According to HSE06, Zn on Ga's site next to interstitial F in wurtzite GaN [P63mc] (remark: Zn_Ga–F_i can rearrange into a lower defect) has a total spin moment for q = 0 of 0 Bohr magnetons, a total spin moment for q = -1 of 1 Bohr magnetons and a total spin moment for q = -2 of 0 Bohr magnetons.

According to HSE06, Pt on Si's site next to Zn on Si's site in diamond cubic Si [Fd-3m] has a total spin moment for q = 0 of 0 Bohr magnetons and a total spin moment for q = -1 of 1 Bohr magnetons.

According to HSE06, a Lu atom occupying a Hf lattice site neighboring a La atom occupying a Hf lattice site in baddeleyite-type HfO₂ has a total spin moment for q = -2 of 0 Bohr magnetons.

At the HSE06 level, a Si atom occupying a Ga lattice site neighboring a N atom occupying an O lattice site in InGaZnO₄ [P2/m, #10] (an ordered alloy) shows a total spin moment for q = +3 of 1 Bohr magnetons, a total spin moment for q = +2 of 0 Bohr magnetons, a total spin moment for q = +1 of 1 Bohr magnetons and a total spin moment for q = 0 of 0 Bohr magnetons.

At the HSE06 level, a Ti atom occupying a Si lattice site neighboring a F atom occupying a C lattice site in 4H-SiC shows a total spin moment for q = +3 of 0 Bohr magnetons, a total spin moment for q = +1 of 0 Bohr magnetons, a total spin moment for q = 0 of 1 Bohr magnetons and a total spin moment for q = -1 of 0 Bohr magnetons.

At the HSE06 level, Hf on Si's site next to a vacancy of Si in β-Si3N4 [P63/m] (remark: the host may rearrange around Hf_Si–v_Si(-1); Hf_Si–v_Si can rearrange into a lower defect) shows a total spin moment for q = -1 of 1 Bohr magnetons.

According to HSE06, an O vacancy neighboring an O vacancy in alpha-quartz SiO₂ [P3₂21, #154] has a total spin moment for q = 0 of 0 Bohr magnetons and a total spin moment for q = -1 of 1 Bohr magnetons.

According to HSE06, a Si atom occupying a Hf lattice site neighboring a Ga atom occupying a Hf lattice site in ordered Hf₀.₅Zr₀.₅O₂ [Pc, #7] (an ordered alloy) (remark: some electrons of Ga_Hf–Si_Hf(-3) may be the host's own) has a total spin moment for q = -3 of 0 Bohr magnetons.

According to HSE06, an interstitial H atom neighboring a Si atom occupying a Ge lattice site in tetragonal GeO₂ has a total spin moment for q = +1 of 0 Bohr magnetons.

According to HSE06, a B atom occupying a Si lattice site neighboring a B atom occupying a Ge lattice site in zinc-blende Si₀.₅Ge₀.₅ (an ordered alloy) has a total spin moment for q = -2 of 0 Bohr magnetons.